DFT results

Crystal	Symmetry	Theory	Result
Tl3Ce3FeSe8	R-3m	r2SCAN+rVV10	mean Bader charge (Tl) 0.58 e; mean Bader charge (Ce) 1.81 e; mean Bader charge (Fe) 1.22 e; mean Bader charge (Se) -1.05 e
La5Zn2Ga	I4/mcm	DFT-r2SCAN	mean Bader charge (La) 0.90 e; mean Bader charge (Zn) -1.31 e; mean Bader charge (Ga) -1.89 e
SrMgRu2Ge2	P4mm	DFT-r2SCAN	mean Bader charge (Sr) 1.33 e; mean Bader charge (Mg) 1.46 e; mean Bader charge (Ru) -0.80 e; mean Bader charge (Ge) -0.60 e
SrScGa2	No. 123	DFT-r2SCAN	mean Bader charge (Sr) 1.25 e; mean Bader charge (Sc) 1.42 e; mean Bader charge (Ga) -1.34 e
La3TiSb5	No. 193	r2SCAN+rVV10	mean Bader charge (La) 1.48 e; mean Bader charge (Ti) 1.26 e; mean Bader charge (Sb) -1.14 e
Zr2Rh12Si7	No. 147	DFT-r2SCAN	mean Bader charge (Zr) 1.83 e; mean Bader charge (Rh) -0.82 e; mean Bader charge (Si) 0.89 e
NdTl3	No. 221	DFT-r2SCAN	mean Bader charge (Nd) 1.37 e; mean Bader charge (Tl) -0.46 e
Ba2CaBi2	Ibam	r2SCAN+rVV10	mean Bader charge (Ba) 1.29 e; mean Bader charge (Ca) 1.31 e; mean Bader charge (Bi) -1.95 e
Cm(IO3)3	No. 14	DFT-r2SCAN	mean Bader charge (Cm) 2.30 e; mean Bader charge (I) 2.70 e; mean Bader charge (O) -1.16 e
C10H12AgAsF6N4	No. 15	r2SCAN+rVV10	mean Bader charge (Ag) 0.58 e; mean Bader charge (C) 0.30 e; mean Bader charge (As) 3.26 e; mean Bader charge (N) -1.28 e; mean Bader charge (H) 0.21 e; mean Bader charge (F) -0.71 e
TaCoP2	No. 62	DFT-r2SCAN	mean Bader charge (Ta) 1.48 e; mean Bader charge (Co) 0.10 e; mean Bader charge (P) -0.79 e
Ba4TeSeI2	No. 10	r2SCAN+rVV10	mean Bader charge (Ba) 1.27 e; mean Bader charge (Te) -1.55 e; mean Bader charge (Se) -1.58 e; mean Bader charge (I) -0.96 e
Cs3Nd2HoTe6	C2/m	r2SCAN+rVV10	mean Bader charge (Cs) 0.76 e; mean Bader charge (Nd) 1.79 e; mean Bader charge (Ho) 1.81 e; mean Bader charge (Te) -1.28 e
Hg3GeTe2F6	No. 12	r2SCAN+rVV10	mean Bader charge (Hg) 0.45 e; mean Bader charge (Ge) 2.78 e; mean Bader charge (Te) 0.22 e; mean Bader charge (F) -0.76 e
WRu2Ir	Cmcm	DFT-r2SCAN	mean Bader charge (W) 1.07 e; mean Bader charge (Ru) -0.15 e; mean Bader charge (Ir) -0.77 e